{"formula": "ScP2S6", "sg": "R3, rhombohedral", "xc": "r2SCAN+rVV10", "Fermi-level density of states [per eV per atom]": 0.53}